DFT results

Crystal	Symmetry	lab value	Theory	Remark	Result
PbSiO4	P2221	-	HSE06	-	density 4.479 g/cm³; mean distance to the nearest neighbour 1.760 Å; lattice constant a 5.284 Å; lattice constant b 8.562 Å; lattice constant c 4.905 Å; mean distance from the Pb site to its 4 nearest neighbours 2.031 Å
TaPd2Pt	I4/mmm	-	LDA	-	density 16.56 g/cm³; energy above competing phases 23 meV/atom; states at Fermi level 0.38 per eV per atom
β-GeTe	-	density 6.16 g/cm³ (cubic, 298 K); GeTe (R3m): cohesive energy 589 kJ/mol (heats of formation)	r2SCAN	-	density 6.23 g/cm³; energy above competing phases 70 meV/atom; cohesive energy 3.07 eV/atom
HfCuSi2	P4/nmm	-	r2SCAN+rVV10	-	density 8.28 g/cm³; energy above competing phases 7 meV/atom; cohesive energy 5.61 eV/atom; states at Fermi level 0.34 per eV per atom
CrMoN4	Pmmn	-	r2SCAN	-	density 6.54 g/cm³; energy above competing phases 166 meV/atom; cohesive energy 5.06 eV/atom
Lu3O4F	C2/m	-	r2SCAN	-	density 9.91 g/cm³; cohesive energy 7.06 eV/atom
HfZr2C3	Immm	-	r2SCAN	-	density 8.53 g/cm³; energy above competing phases 4 meV/atom; cohesive energy 7.79 eV/atom; states at Fermi level 0.13 per eV per atom
CuNi2PtO5	Imma	-	r2SCAN+U	-	density 8.00 g/cm³; energy above competing phases 33 meV/atom; states at Fermi level 0.23 per eV per atom
CaGeO2(O2)	Pmma	-	r2SCAN	-	density 4.59 g/cm³; energy above competing phases 234 meV/atom; cohesive energy 4.77 eV/atom
Y2ZrGeSe6	Pnnm	-	r2SCAN+rVV10	-	density 5.68 g/cm³; energy above competing phases 64 meV/atom; cohesive energy 5.05 eV/atom
ScZr3B8	P6/mmm	-	r2SCAN	-	density 5.49 g/cm³; energy above competing phases -3 meV/atom; cohesive energy 6.92 eV/atom; states at Fermi level 0.14 per eV per atom
pyrochlore Ca2Sb2O7	-	-	r2SCAN	-	density 5.23 g/cm³; energy above competing phases 27 meV/atom; cohesive energy 4.98 eV/atom
ScBr2I	C2/m	-	r2SCAN+rVV10	-	density 4.574 g/cm³; mean distance to the nearest neighbour 2.864 Å; lattice constant a 12.60 Å; lattice constant b 3.634 Å; lattice constant c 5.967 Å; β of the conventional cell 118.2 °
KMo2O2Cl7	C2/c	-	r2SCAN+U+rVV10	-	density 2.84 g/cm³
ordered Ga0.5Al2.5P2N	Cm	-	r2SCAN	-	density 2.966 g/cm³; mean distance to the nearest neighbour 2.094 Å; lattice constant a 13.40 Å; lattice constant b 3.617 Å; lattice constant c 8.564 Å; β of the conventional cell 105.9 °
ordered Al0.5In0.5N	P21/m	-	r2SCAN+D3(BJ)	-	density 4.406 g/cm³; mean distance to the nearest neighbour 1.896 Å; lattice constant a 5.273 Å; lattice constant b 2.958 Å; lattice constant c 8.382 Å; β of the conventional cell 101.8 °
amorphous Sn47In32Al21 oxide	-	-	r2SCAN+rVV10	a learned potential made the glass	density 6.076 g/cm³; Young's modulus 126.941 GPa; mean coordination of the cations 5.548; mean bond length 2.050 Å; formation energy -2.035 eV/atom
V2MoO8	Cm	-	r2SCAN+rVV10	-	density 3.80 g/cm³
ordered GeSe0.25S0.75	P-1	-	r2SCAN+rVV10	-	density 4.44 g/cm³; energy above competing phases 27 meV/atom; cohesive energy 3.78 eV/atom
Y4CoSc3W4O24	P1	-	r2SCAN+rVV10	-	density 6.56 g/cm³; energy above competing phases 3 meV/atom; cohesive energy 6.94 eV/atom
Zr23S32	P1	-	r2SCAN	-	density 4.65 g/cm³; energy above competing phases 58 meV/atom; cohesive energy 5.91 eV/atom; states at Fermi level 0.29 per eV per atom
Cu2CoSe3	P321	-	r2SCAN+rVV10	-	density 6.72 g/cm³; energy above competing phases 57 meV/atom; cohesive energy 3.80 eV/atom; states at Fermi level 0.42 per eV per atom
Co2GeTe5	P2/m	-	r2SCAN+rVV10	-	density 7.52 g/cm³; energy above competing phases 100 meV/atom; cohesive energy 3.38 eV/atom; states at Fermi level 0.25 per eV per atom
amorphous Zn55Ga28Zr17 oxide	-	-	r2SCAN+rVV10	a learned potential made the glass	density 5.430 g/cm³; Young's modulus 97.470 GPa; mean coordination of the cations 4.597; mean bond length 1.986 Å; formation energy -2.141 eV/atom